Computed values

Within r2SCAN meta-GGA, MnCuZnGa [F-43m, #216] is found to have an unscreened plasma frequency of 6.87 eV, a root mean square (RMS) electron velocity on the Fermi surface of 7.71 ×10⁵ m/s, a product of resistivity and mean free path of 9.74 ×10⁻¹⁶ Ω m² and a transport spin polarisation of 55 %.

Within r2SCAN meta-GGA, FeRuAlSi [F-43m, #216] is found to have an unscreened plasma frequency of 4.83 eV, a root mean square (RMS) electron velocity on the Fermi surface of 4.14 ×10⁵ m/s and a product of resistivity and mean free path of 10.5 ×10⁻¹⁶ Ω m².